First-principles data

| Compound | Symmetry | Case | Theory | Longest distance from Zr to its first shell of neighbours [Å] | Strain normal to the (001) plane [%] |
|---|---|---|---|---|---|
| Mg2HfZrN4 | P2/m | -1% biaxial strain in the (001) plane | HSE06 | 2.206 | 0.331 |